Simulation summary

MgZnScAs2 (P3m1) was studied in GGA-PBEsol (remark: doubtful: the cell and its end members may not have kept one structure), where its ΔH_mix relative to Mg2ScAs2 (P-3m1) and Zn2ScAs2 (P-3m1) equals -5.688 meV/atom.